[r²SCAN] Zr5Tl4C4 (P-3m1): net magnetic moment = 0.00 μB per formula unit
[r2SCAN+rVV10] Al2TeS2 (Cmc21): net moment = 0.00 μB/formula unit